First-principles data

Lu2Rh3Sn (space group P6_3/mmc) by r²SCAN → density 11.76 g/cm³, cohesive energy 5.57 eV/atom, states at Fermi level 0.48 per eV per atom
ScZrTe6 (space group Pm) by GGA-PBE → density 5.96 g/cm³, energy above competing phases 63 meV/atom, cohesive energy 3.80 eV/atom, states at Fermi level 0.34 per eV per atom
plumbous iodide (PbI2) (space group Pnma) by r²SCAN+rVV10 → density 6.32 g/cm³, energy above competing phases 21 meV/atom, cohesive energy 2.71 eV/atom [experiment: PbI2 (P-3m1): cohesive energy 1.97 eV per atom; PbI2 (hexagonal (brucite type), P-3m1): density 6.16 g/cm³]
fergusonite holmium orthoniobate by r²SCAN → density 7.35 g/cm³, energy above competing phases -117 meV/atom
Ga2HfSe4 (space group P-3m1) by r²SCAN+D4 → density 5.99 g/cm³, energy above competing phases 3 meV/atom
Mg2Cu2GaAl (space group Cmcm) by r²SCAN → density 4.93 g/cm³, energy above competing phases -9 meV/atom, cohesive energy 3.17 eV/atom, states at Fermi level 0.19 per eV per atom
CrBe4Al (space group P3m1) by GGA-PBEsol → density 3.39 g/cm³, states at Fermi level 0.36 per eV per atom
lanthanum oxide iodide (LaOI) (space group P4/nmm) by r²SCAN+rVV10 → density 5.94 g/cm³, energy above competing phases -183 meV/atom, cohesive energy 5.95 eV/atom
ScNbSnB2 (space group Amm2) by r²SCAN → density 6.27 g/cm³, cohesive energy 5.77 eV/atom, states at Fermi level 0.50 per eV per atom
YZrS (space group P4/nmm) by r²SCAN → density 5.19 g/cm³, cohesive energy 5.71 eV/atom, states at Fermi level 0.71 per eV per atom
GaZrSe (space group I4/mmm) by r²SCAN+rVV10 → density 6.95 g/cm³, energy above competing phases 29 meV/atom, cohesive energy 5.01 eV/atom, states at Fermi level 0.43 per eV per atom
Mg2ScO2N (space group I4/mmm) by r²SCAN → density 3.79 g/cm³, energy above competing phases 61 meV/atom, cohesive energy 5.63 eV/atom